Formula & Space group & Method & V/N [Å³/atom] \\
\hline
EuLaPo₂ & P4/mmm, #123 & DFT-r2SCAN & 37.0 \\
Ca₂Ni₃O₈ & C2/m, #12 & DFT-r2SCAN & 11.1 \\